DFT results

compound; symmetry; case; theory; remark; result
MgGa2HfO6; #146; -; r2SCAN; -; "E_above_hull 103 meV per atom; cohesive energy of the solid 5.79 eV per atom; crystallographic density D_x 6.94 g/cc; formation enthalpy with spin-orbit coupling -2.712 eV per atom"
CuMgO2; #12; (10-1) facet; RPBE; relaxed again to a volume 10% larger than its try's; RPBE ΔE_ads(*N) 2.21 eV